Simulation summary

CrHf₂N₃ (space group Immm, orthorhombic), +1.5% biaxial strain in the (001) plane, other dimensions held
functional: r²SCAN+rVV10
average DOS within approximately ±0.2 eV of the Fermi level: 0.252 states/eV per atom
spin polarization P close to the Fermi level: -6.02 %
largest single-site spin moment (m_max): 2.772 μB

Ca₃PBr₃ (space group Pm3̄m, cubic)
functional: PET-OMAD-S (machine-learned potential)
formation energy: -1.88 eV/atom

CaMgP2O7 (space group P-1), (100) surface, ending in O over O, from the bulk band edges
functional: DFT (r2SCAN)
surface electron affinity (EA): 2.36 eV

Fe2RuRh3Sn2 (space group Pn-3m)
functional: DFT (r2SCAN)
maximum local magnetic moment: 3.39 μB
saturation magnetization: 0.81 T
absolute value of the spin polarization at EF: 54 %
E(lowest non-FM order) − E(FM): 24 meV per magnetic atom